cubic AlCoFeGe in F4̄3m, No. 216 by r2SCAN -> magnetic moment per atom 0.00 Bohr magnetons per atom
columbite manganese niobate by r2SCAN+U -> absolute value of the nuclear quadrupole coupling constant of niobium 53.1 MHz, max. NQR freq. (Nb) 8.82 MHz
monoclinic V₃DyBa₂O₁₁ in P2₁/c, No. 14 by HSE06 (remark: 4f levels left out) -> calculated minimum direct energy gap 5.08 eV
orthorhombic SrCaSn(100)/rhombohedral Al₂O₃(011̄2) heterostructure by r2SCAN+rVV10 with HSE06 band edges -> valence band offset of SrCaSn with respect to Al₂O₃ 5.37 eV, conduction band offset of SrCaSn with respect to Al₂O₃ -2.20 eV
monoclinic Ti₂HfN₄ in C2/m, No. 12 by r2SCAN -> calculated electronic band gap 1.33 eV
monoclinic PbSiTe₂ in Pm, No. 6 by r2SCAN+rVV10 -> r2SCAN-BTE κl ∥ a at room temperature 1.40 W m-1 K-1, r2SCAN lattice thermal conductivity κL in the b direction at room temperature from the phonon Boltzmann equation 2.19 W m-1 K-1, κph ∥ c (300 K, BTE, r2SCAN) 0.97 W m-1 K-1, phonon mean free path at 50% cumulative lattice thermal conductivity at room temperature (BTE, r2SCAN) 10.0 nm, isotropic average of the lattice thermal conductivity tensor at room temperature without isotopic disorder (phonon Boltzmann equation, r2SCAN meta-GGA) 1.53 W m-1 K-1, four-phonon scattering rate of heat-carrying phonons normalized to their total rate at room temperature (Boltzmann equation, r2SCAN functional) 11.7 %
LaNi2Cu in R-3m by r2SCAN -> single-crystal elastic constant C11 174 GPa, single-crystal elastic constant C12 96.0 GPa, single-crystal elastic constant C13 81.5 GPa, single-crystal elastic constant C33 166 GPa, single-crystal elastic constant C44 23.0 GPa, single-crystal elastic constant C14 2.5 GPa
orthorhombic ScPdSrSe₃ in Cmcm, No. 63 by r2SCAN -> width of the photon-energy range with hyperbolic dispersion 0.00 eV, average imaginary part of the interband relative permittivity (800–2500 nm) 5.5
AsS2 in P21, at 300 K by r2SCAN+rVV10 -> cubic-to-harmonic force ratio in percent at classical thermal displacements 16, percent 4-phonon contribution to τ⁻¹ of heat-carrying phonons 7, percentage contribution of tunneling to thermal conductivity 6
orthorhombic Y₄CS₃ in Cmmm, No. 65 by r2SCAN (remark: metallic, and in good metals electrons carry most of the heat) -> K/G 1.46, speed of longitudinal sound waves 6.38 km/s, shear wave velocity 3.82 km/s, average sound velocity 4.23 km/s, TD 463 K, amorphous limit of the lattice thermal conductivity 1.1 W m-1 K-1
SmScSi in I4/mmm, (100) surface, 8.5 Å film by PET-OMat-S (machine-learned potential) -> specific surface energy 1.03 J m⁻²
orthorhombic IrMn₅ in Amm2, No. 38 by r2SCAN (remark: metallic, and in good metals electrons carry most of the heat) -> K/G 2.06, speed of longitudinal sound waves 4.48 km/s, shear wave velocity 2.43 km/s, average sound velocity 2.71 km/s, TD 334 K, amorphous limit of the lattice thermal conductivity 0.89 W m-1 K-1
ScInN2 in I41/amd, at 2.5 GPa by PBEsol -> min. optical phonon freq. at Γ (imag. as negative) 142.5 1/cm, lattice thermal conductivity (κxx + κyy + κzz)/3 at room temperature 13.74 W m-1 K-1, κ_lat ⊥ c at room temperature 14.18 W m-1 K-1, κL along the c axis at room temperature 12.87 W m-1 K-1, Tr(κL)/3 at room temperature with zero isotopic mass variance 13.75 W m-1 K-1
orthorhombic CdHgSe₂ in Pmn2₁, No. 31, electron transport by HSE06 + spin-orbit coupling -> S at carrier concentration 1e+18 cm⁻³ and T = 600 K -238 μV K⁻¹, S at carrier concentration 1e+19 cm⁻³ and T = 600 K -94 μV K⁻¹
hexagonal Hf₄C₂SbAs in P6̄m2, No. 187 by r2SCAN -> enthalpy of formation -0.96 eV/atom
orthorhombic ZnHf₃N in Cmcm, No. 63 by r2SCAN -> single-crystal elastic constant C44 98.0 GPa, single-crystal elastic constant C55 108 GPa, single-crystal elastic constant C66 131 GPa